DFT results

crystal	space group	theory	result
Hg₂Cd₃S₂Te₃	R3m	Stillinger-Weber (force field)	cell volume V (hexagonal axes) 900.9 Å³; number of formula units Z 3
Fe2Co3Pd2	C2/m	PET-OMat-S (machine-learned potential)	cell volume V 175.6 Å³; number of formula units Z 2
NbIrZn₂	F4̄3m	r2SCAN	cell volume V (Z = 4) 237.0 Å³
Sr2LaWO6	C2/m	r2SCAN+U	cell volume V (Z = 2) 301.8 Å³